Computed values

Formula & Symmetry & Functional & Result \\
\hline
HgBr₂ & P3̄m1 & r2SCAN+rVV10 & unit-cell volume 88.05 Å³; number of atoms in the cell 3; volume per atom 29.35 Å³ \\
CaTaO₃ & Imma & DFT-PBEsol & volume of the conventional unit cell (20 atoms) 244.1 Å³ \\
SnPb3S3Se & Pmmm & HISS+SOC & unit cell volume 210.7 Å³; number of formula units Z 1; volume per atom 26.34 Å³ \\
Sr₄PdCuZn₂ & P6̄2m & PET-OMat-S (machine-learned potential) & volume of the unit cell (Z = 3) 818.5 Å³ \\
LaCuSb₂O₅ & Pc & r2SCAN+rVV10 & unit cell volume (Z = 2) 274.9 Å³ \\
As₂S₂Se & R3m & rev-vdW-DF2 & conventional cell volume (hexagonal axes, 15 atoms) 318.6 Å³ \\
WRu₂Ga & Fm3̄m & revTPSS & unit cell volume 226.1 Å³; number of formula units Z 4 \\
NaLi₂Hf₆B₁₄ & R3̄m & DFT (r2SCAN) & unit cell volume (hexagonal axes, 69 atoms) 765.2 Å³; volume per atom 11.09 Å³ \\
LiPt₅Cu₃ & P3̄m1 & DFT-PBEsol & cell volume 488.5 Å³; number of formula units Z 4 \\
TiNb₃C₄ & Pm3̄m & DFT (LDA) & conventional cell volume 84.67 Å³; number of atoms in the cell 8 \\
Ni₁₀InSn₅ & Immm & DFT-PBEsol & unit-cell volume (Z = 2) 444.1 Å³ \\
Ti₈O₁₃ & R3̄ & r2SCAN+U & cell volume (hexagonal axes) 759.2 Å³; number of atoms in the cell 63 \\
SrYPt₂ & Amm2 & DFT-PBEsol & unit cell volume 186.6 Å³; number of atoms in the cell 8; volume per atom 23.33 Å³ \\
α-Ta & - & DFT-PBEsol & volume of the unit cell (2 atoms) 35.21 Å³ \\
In₂As₂Te₅ & P3̄m1 & r2SCAN+rVV10 & cell volume (Z = 1) 260.9 Å³ \\
Sr₂BiNbO₆ & I4/m & MACE-MPA-0 (machine-learned potential) & unit-cell volume 307.7 Å³; number of formula units Z 2 \\